Simulation summary

BLYP gives a neutral Sb-on-Sn antisite in MnSn2SbO8 [Cmmm] (24-atom cell, from the pure elements) (remark: doubtful: it includes the strain energy of another functional's geometry) an E_f of 1.85 eV.
DFT-HSE06 gives neutral H_i in Sn2Pb2SeTe3 [R-3m, No. 166] (32-atom supercell, referenced to the pure elements) (remark: doubtful: it includes the strain energy of another functional's geometry) an E_f of 1.48 eV.